1. LaIrIn$_3$ [#62]: DFT-r2SCAN conventional cell volume (Z = 4) 483.0 Å³, volume per atom 24.15 Å³
2. NaAg$_2$RuBr$_8$ [#10]: r²SCAN+rVV10 unit cell volume 321.7 Å³, number of formula units Z 1, volume per atom 26.81 Å³
3. ZrMoGe [#189]: DFT-r2SCAN cell volume V (Z = 3) 157.7 Å³, volume per atom 17.52 Å³
4. BaWO$_4$-II: r²SCAN+rVV10 cell volume V (Z = 8) 696.0 Å³
5. La2Cu2Cd [Immm]: optB88-vdW cell volume V 234.5 Å³, number of formula units Z 2
6. Zn$_2$Ga$_5$Al$_4$ [#2]: DFT-r2SCAN unit-cell volume (Z = 1) 179.6 Å³
7. V$_4$GaSnC$_2$ [#187]: DFT (LDA) unit-cell volume (Z = 1) 96.26 Å³
8. Cs2PbF6 [P-3m1]: vdW-DF3-opt2 unit-cell volume (9 atoms) 176.1 Å³
9. Y3Rh4In [P4/mmm]: DFT-r2SCAN volume of the conventional unit cell 151.4 Å³, number of formula units Z 1
10. SnGeIn2S5 [R3m]: rVV10 unit cell volume (hexagonal axes) 641.0 Å³, number of atoms in the cell 27
11. UPtGe [Imm2]: PET-OMat-S (machine-learned potential) unit cell volume (Z = 4) 234.9 Å³
12. Zr$_3$Ir$_2$PdGaAl$_2$ [#38]: DFT-PBEsol cell volume V (Z = 2) 306.0 Å³
13. CoF3 [R-3c]: DFT-PBE (remark: not the ground state) conventional cell volume (hexagonal axes, Z = 6) 296.4 Å³
14. Ru$_2$PtCu$_4$Al$_3$ [#156]: BEEF-vdW volume of the conventional unit cell (10 atoms) 154.2 Å³
15. ordered Cd$_{0.2}$Hg$_{0.8}$Se [#82]: N12 volume of the unit cell 587.0 Å³, number of atoms in the cell 20
16. UPS [P4/nmm]: SevenNet-l3i5 (machine-learned potential) volume of the unit cell (6 atoms) 112.5 Å³
17. MoRe$_3$ [#187]: DFT-PBEsol unit cell volume (Z = 1) 59.11 Å³
18. Cs$_2$K$_2$HfSe$_4$ [#21]: DFT (LDA) volume of the conventional unit cell (Z = 2) 767.7 Å³
19. SrCdF$_4$ [#36]: DFT-PBEsol cell volume V 378.8 Å³, number of atoms in the cell 24
20. Na2ThSb2 [P-3m1]: DFT-PBEsol unit cell volume (5 atoms) 154.4 Å³
21. In$_2$B$_2$N$_2$SbAs [#8]: vdW-DF-cx unit cell volume (Z = 2) 262.2 Å³
22. K3NaO2 [P-3m1]: SevenNet-0+D3(BJ) (machine-learned potential) (remark: doubtful: it relaxed to a cell whose proportions differ from the given one's by over 8%) unit cell volume 330.3 Å³, number of atoms in the cell 12
23. ordered Rb$_{0.5}$Li$_{0.5}$I [#63]: DFT-r2SCAN conventional cell volume 642.5 Å³, number of atoms in the cell 16
24. W$_7$Ir [#200]: OFR2 volume of the conventional unit cell 125.4 Å³, number of atoms in the cell 8